Simulation summary

crystal, space group, system, theory, remark, result
cubic Ti2C, -, -, PBEsol+DMFT, -, largest lasting moment of a d shell in the paramagnet 0.055 μB; largest instantaneous moment of a d shell 1.565 μB; mass enhancement of the quasiparticles 1.125
amorphous As17Ge16Se67, -, -, r2SCAN with HSE06's shift, a learned potential made the glass, refractive index at 1550 nm 2.602
orthorhombic Ni1 Ru3 Ti4, Pmmm, -, r2SCAN meta-GGA, -, plasma frequency 3.57 eV; rms Fermi velocity 4.49 ×10⁵ m/s; resistivity times mean free path 18.3 ×10⁻¹⁶ Ω m²; lowest plasma frequency 2.57 eV; highest plasma frequency 4.07 eV; resistivity times mean free path along best axis 14.5 ×10⁻¹⁶ Ω m²
monoclinic Fe2 Ni1 O8 P2, P21/c, -, r2SCAN+U, -, Curie Weiss temperature -57 K
orthorhombic Ba2 S5 Sb1 Sn1, Cmc21, -, r2SCAN+rVV10, -, plasma frequency 2.35 eV; rms Fermi velocity 5.30 ×10⁵ m/s; resistivity times mean free path 61.7 ×10⁻¹⁶ Ω m²; lowest plasma frequency 0.19 eV; highest plasma frequency 4.01 eV; resistivity times mean free path along best axis 22.2 ×10⁻¹⁶ Ω m²
rhombohedral H1 Rh1 S2, R3m, -, r2SCAN+rVV10, -, mean Bader basin volume (Rh) 14.4 Å³; mean Bader basin volume (H) 5.5 Å³; mean Bader basin volume (S) 22.2 Å³
orthorhombic In1 V5, Cmmm, -, r2SCAN meta-GGA, -, plasma frequency 2.33 eV; rms Fermi velocity 2.31 ×10⁵ m/s; resistivity times mean free path 21.9 ×10⁻¹⁶ Ω m²; lowest plasma frequency 1.88 eV; highest plasma frequency 2.92 eV; resistivity times mean free path along best axis 14.2 ×10⁻¹⁶ Ω m²
hexagonal C1 Si1 Th2(11-20) slab, P63/mmc, -, r2SCAN meta-GGA, -, surface energy 0.4 J/m²
tetragonal Ag2 B1 Ga1 S4, I-4, "Ag-site vacancy (VAg), Wyckoff position 2c at (0, 0.5, 0.25), growth conditions giving the defect its lowest formation energy", r2SCAN with HSE06 band edges, -, formation energy with Fermi level at valence band top (charge 0) 1.12 eV; formation energy with Fermi level at valence band top (charge -1) 1.26 eV
monoclinic Ag1 In1 O8 W2(110) slab, P2/c, "O termination above O, WO, In and O, from the bulk band edges", r2SCAN meta-GGA, -, surface electron affinity 4.8 eV
monoclinic C10H8AgClN2, C2/c, p-type conduction, r2SCAN with spin–orbit coupling, -, highest power factor over relaxation time (300 K) 18 ×10¹⁰ W/(m K² s); highest power factor over relaxation time (600 K) 26 ×10¹⁰ W/(m K² s); highest power factor over relaxation time (900 K) 29 ×10¹⁰ W/(m K² s)
tetragonal Ge1 O4 W1, P4/mmm, -, DFT (PBEsol), -, density of states within about 0.2 eV of the Fermi level 0.540 states/eV per atom